With DFT-PBE, we obtain for diamond cubic Si in Fd-3m an arithmetic mean of the Voigt and Reuss shear moduli of 62.21 GPa, a VRH-averaged elastic modulus E of 151.3 GPa, a C11 of 152.7 GPa, a C12 of 57.04 GPa and a C44 of 74.15 GPa. Measurements on it find a shear modulus of 68.1 GPa (treated as isotropic solid), a Young's modulus of 165 GPa, a C11 of 167.4 GPa (single crystal, 298 K), a C12 of 64 GPa (cubic, single crystal, 298 K) and a C44 of 79.6 GPa (diamond, single crystal, pure).

Calculations on ordered Cs0.5Rb0.5I in R-3m (temperature: 300) with self-consistent phonons (a learned potential corrected by r²SCAN+rVV10, on DFT's structure as the potential relaxed it when warm) yield a temperature above which the structure is dynamically stable by SCPH with a machine-learning potential corrected to r2SCAN of 0.0 K.